Simulation summary

We ran r²SCAN+rVV10 on NiAu4S3 (P-1) and found that its unit-cell volume (Z = 4) is 591.7 Å³.

When RbTlAu2I4 (I222) is calculated with rev-vdW-DF2, the unit cell volume is 632.6 Å³ and the number of atoms in the cell is 16.

We ran r2SCAN meta-GGA on Ca2RuGe2 (C2/m) and found that its unit cell volume (Z = 4) is 433.2 Å³.

We ran DFT (PBEsol) on MgAl (R-3m) and found that its unit cell volume (hexagonal axes, Z = 3) is 114.6 Å³ and its volume per atom is 19.10 Å³.

We ran DFT (PBEsol) on ErNbMo4 (F-43m) and found that its cell volume is 424.1 Å³ and its number of atoms in the cell is 24.

When PbCl2-type BaI2 is calculated with DFT (PBE), the cell volume (Z = 4) is 527.9 Å³.

We ran r2SCAN meta-GGA on ZrPdGe (P63mc) and found that its unit cell volume is 106.6 Å³, its number of atoms in the cell is 6 and its volume per atom is 17.76 Å³.

We ran DFT (PBEsol) on CuO (I4/m) and found that its unit cell volume (16 atoms) is 180.0 Å³.

We ran r²SCAN+rVV10 on TlHoSe2 (R-3m) and found that its unit cell volume (hexagonal axes) is 339.1 Å³ and its number of formula units Z is 3.

We ran PET-OMat-S+D3(BJ) (machine-learned potential) on CCl2Se4 (Pna2_1) and found that its unit-cell volume (28 atoms) is 698.0 Å³ and its volume per atom is 24.93 Å³.

We ran HSE06 hybrid DFT on ScAgCuIn (F-43m) and found that its volume of the unit cell (Z = 4) is 287.5 Å³.

When ZrPtIn (P6_3/mmc) is calculated with PET-OMAD-S (machine-learned potential), the volume of the conventional unit cell is 113.6 Å³, the number of formula units Z is 2 and the volume per atom is 18.93 Å³.

We ran HSE06 hybrid DFT on Be2Zn3SSe4 (Cm) and found that its volume of the conventional unit cell is 397.3 Å³ and its number of formula units Z is 2.

When Nb2Zr2CN (P4mm) is calculated with RPBE, the conventional cell volume (Z = 1) is 92.55 Å³.

We ran SevenNet-0 (machine-learned potential) on Si5Ge3 (P-43m) and found that its unit cell volume is 172.1 Å³ and its number of formula units Z is 1.

We ran DFT-LDA on rutile TiO2 (P4_2/mnm) and found that its unit cell volume (Z = 2) is 60.63 Å³.

We ran r²SCAN+U on huntite-type YFe3(BO3)4 (R32) and found that its unit cell volume (hexagonal axes, 60 atoms) is 598.8 Å³ and its volume per atom is 9.980 Å³.

When antifluorite Ag2Te (Fm-3m) is calculated with r2SCAN meta-GGA, the cell volume (Z = 4) is 300.0 Å³.

We ran HSE06 hybrid DFT on CrAlCl6 (R-3) and found that its volume of the unit cell (hexagonal axes) is 497.3 Å³ and its number of atoms in the cell is 24.

When Cs2AgSbCl6 double perovskite (Fm-3m) is calculated with MACE-MPA-0 (machine-learned potential), the unit cell volume is 1295 Å³ and the number of formula units Z is 4.

We ran r²SCAN+U on Cu2Sc2O5 (Pna2_1) and found that its volume of the conventional unit cell is 403.9 Å³ and its number of atoms in the cell is 36.

We ran r²SCAN+rVV10 on Ba2ZnAsN (P21/m) and found that its unit cell volume (Z = 2) is 257.0 Å³ and its volume per atom is 25.70 Å³.

When B2 TiZn (Pm-3m) is calculated with PET-MAD-S 1.6 (machine-learned potential), the cell volume V (Z = 1) is 30.63 Å³ and the volume per atom is 15.32 Å³.

We ran r2SCAN meta-GGA on YHf2NbO8 (P2/c) and found that its volume of the conventional unit cell is 281.0 Å³ and its number of formula units Z is 2.